At the GGA-PBEsol level, FeRuP₂ (C2) shows a cell volume V (8 atoms) of 99.20 Å³ and a volume per atom of 12.40 Å³.

At the GGA-PBEsol level, Ga₂Al₄N₃As₃ (Cm) shows a cell volume V (Z = 2) of 382.8 Å³ and a volume per atom of 15.95 Å³.

According to LDA, rock-salt TiN (Fm3̄m) has a cell volume V (8 atoms) of 73.15 Å³ and a volume per atom of 9.144 Å³.

At the GGA-PBE level, α-Sn shows a cell volume V of 294.5 Å³ and a number of atoms in the cell of 8.

At the r²SCAN level, delafossite CuAlO₂ (R3̄m) shows a cell volume V (hexagonal axes) of 118.8 Å³ and a number of atoms in the cell of 12.

According to GGA-PBEsol, CoPt2Al5 (I4/mmm) has a cell volume V (16 atoms) of 224.8 Å³.

At the LDA level, Zr₃In (Pm3̄n) shows a cell volume V (8 atoms) of 167.4 Å³ and a volume per atom of 20.92 Å³.

At the PET-MAD-S 1.6 (machine-learned potential) level, NaCl-type LaTe shows a cell volume V (8 atoms) of 268.6 Å³ and a volume per atom of 33.58 Å³.

At the r2SCAN+SOC level, TiZr₂Pt (Ama2) shows a cell volume V (Z = 4) of 299.2 Å³ and a volume per atom of 18.70 Å³.

According to r²SCAN, B1 CeS has a cell volume V of 183.8 Å³ and a number of atoms in the cell of 8.

At the GGA-PBEsol level, K₃SbBi₂O₉ (P4/mmm) shows a cell volume V (Z = 1) of 212.5 Å³.

At the r²SCAN level, MgAg₆Zn₁₂ (R3̄m) shows a cell volume V (hexagonal axes, 57 atoms) of 891.5 Å³.

At the r²SCAN level, MnFeGa (I4mm) (remark: doubtful: it relaxed to a cell whose proportions differ from the given one's by over 8%) shows a cell volume V (Z = 2) of 82.35 Å³ and a volume per atom of 13.73 Å³.

According to r2SCANh, BaCa₈Ga₉Ta₃Si₆O₄₂ (C2) has a cell volume V of 1721 Å³ and a number of formula units Z of 2.

At the r²SCAN level, ErAgSn (P6₃mc) shows a cell volume V of 139.1 Å³, a number of atoms in the cell of 6 and a volume per atom of 23.19 Å³.

According to r²SCAN, BaMnF₄ (Cmc2₁) has a cell volume V (Z = 4) of 380.4 Å³ and a volume per atom of 15.85 Å³.

According to SevenNet-l3i5 (machine-learned potential), BaSrHgGe (F4̄3m) has a cell volume V of 527.7 Å³ and a number of formula units Z of 4.

At the LDA level, ScAlBN₃ (P3m1) shows a cell volume V (Z = 1) of 59.10 Å³.

According to MACE-MPA-0 (machine-learned potential), BaRhO₆Cl (P312) has a cell volume V of 135.1 Å³, a number of formula units Z of 1 and a volume per atom of 15.01 Å³.

According to rev-vdW-DF2, Ti2S3Te (Pmn21) has a cell volume V of 264.3 Å³ and a number of atoms in the cell of 12.

At the r²SCAN level, corundum-type Ti₂O₃ (R3̄c) shows a cell volume V (hexagonal axes) of 309.3 Å³ and a number of atoms in the cell of 30.

At the MS-B86bl level, K₂PdO₂ (Cmc2₁) shows a cell volume V (Z = 4) of 351.4 Å³ and a volume per atom of 17.57 Å³.

At the r2SCAN-L level, In4N3P (P3m1) shows a cell volume V (8 atoms) of 143.8 Å³.

According to r²SCAN, Sr₄Tl₂N (I4₁/amd) has a cell volume V of 839.2 Å³ and a number of atoms in the cell of 28.